- Y3Sc in Cmcm: r2SCAN distance to the convex hull 33 meV atom⁻¹, cohesive energy 4.06 eV per atom, DOS at EF 0.88 per eV per atom, Sommerfeld parameter γ from the bare DOS at EF 8.32 mJ/(mol K²), theoretical density 4.11 g/cm³
- rhombohedral BaNi₄P₂ in R3̄m, no. 166: r2SCAN distance to the convex hull 101 meV atom⁻¹, cohesive energy 4.53 eV per atom, DOS at EF 0.87 per eV per atom, Sommerfeld parameter γ from the bare DOS at EF 14.35 mJ/(mol K²), theoretical density 6.77 g/cm³
- BaNiIn4 in Cmcm: r2SCAN distance to the convex hull 65 meV atom⁻¹, cohesive energy 3.10 eV per atom, DOS at EF 0.37 per eV per atom, Sommerfeld parameter γ from the bare DOS at EF 5.22 mJ/(mol K²), theoretical density 7.28 g/cm³
- cubic LiPdAl₂ in Fm3̄m, no. 225: r2SCAN CV at 50 K 14.4 J/(mol K), CV at 100 K 42.0 J/(mol K), CV at 200 K 74.0 J/(mol K), CV at 298 K 86.0 J/(mol K), CV at 600 K 96.0 J/(mol K), CV at 1000 K 98.4 J/(mol K)